Calculated properties

We ran HSE06 on orthorhombic AgCu2Al4 (Cmmm) and found that its unit cell volume is 216.5 Å³ and its number of atoms in the cell is 14.

When monoclinic RuAs4 (P2_1/c) is calculated with r2SCAN, the volume of the unit cell is 579.0 Å³, the number of atoms in the cell is 30 and the volume per atom is 19.30 Å³.

When KTiS2 (R3m) is calculated with r2SCAN, the volume of the conventional unit cell (hexagonal axes, 12 atoms) is 252.4 Å³.

We ran r2SCAN+rVV10 on rhombohedral RuBe3AlB (R3m) and found that its volume of the unit cell (hexagonal axes) is 159.5 Å³ and its number of formula units Z is 3.

We ran HSE06 on orthorhombic sodium bismuth tetrafluoride (NaBiF4) (Pmmn) and found that its conventional cell volume is 183.6 Å³, its number of formula units Z is 2 and its volume per atom is 15.30 Å³.

We ran PBE+D3(BJ) on monoclinic In2SeS (Cm) and found that its unit cell volume is 890.2 Å³, its number of formula units Z is 8 and its volume per atom is 27.82 Å³.

When rhombohedral caesium hexafluorobromate (CsBrF6) (R-3m) is calculated with LDA, the unit cell volume (hexagonal axes, 24 atoms) is 395.8 Å³ and the volume per atom is 16.49 Å³.

When trigonal HfVTiN3 (P3m1) is calculated with PET-OMat-S (machine-learned potential), the unit-cell volume is 60.74 Å³ and the number of atoms in the cell is 6.

When monoclinic ordered TlHf0.5Zr0.5S2Cl (Pm) is calculated with PET-OMat-S (machine-learned potential), the unit-cell volume is 274.9 Å³ and the number of atoms in the cell is 10.

We ran HSE06 on GeGa2Te4 (I-4) and found that its volume of the unit cell is 477.6 Å³ and its number of atoms in the cell is 14.

When chalcopyrite copper aluminum telluride is calculated with HSEsol, the cell volume V (Z = 4) is 429.1 Å³.

We ran PBEsol+D3(BJ) on CuS (F-43m) and found that its unit-cell volume is 132.1 Å³ and its number of formula units Z is 4.

When CrSi2 (Fddd) is calculated with r2SCAN, the conventional cell volume (24 atoms) is 277.4 Å³ and the volume per atom is 11.56 Å³.

We ran PET-OMat-S (machine-learned potential) on rhombohedral BaNiCu2 (R-3m) and found that its volume of the unit cell (hexagonal axes, 12 atoms) is 253.2 Å³.

When monoclinic ordered CoAs0.5P1.5 (P2_1) is calculated with r2SCAN, the unit cell volume (12 atoms) is 162.2 Å³.

When MoP4 (C2/c) is calculated with MACE-MPA-0 (machine-learned potential), the unit cell volume (Z = 4) is 319.1 Å³.